Simulation summary

We ran r²SCAN on C15b Laves phase CaMgNi₄ and found that its unit cell volume (Z = 4) is 335.0 Å³.

When CsYZnS3 (space group Cmcm) is calculated with r²SCAN+rVV10, the conventional cell volume is 640.6 Å³ and the number of formula units Z is 4.

When cubic Nb1 Tc1 Te1 (space group F4̄3m) is calculated with r²SCAN, the volume of the unit cell is 238.8 Å³ and the number of atoms in the cell is 12.

When In2Ga2P3Sb (space group Cmm2) is calculated with r²SCAN+rVV10, the cell volume is 395.3 Å³ and the number of formula units Z is 2.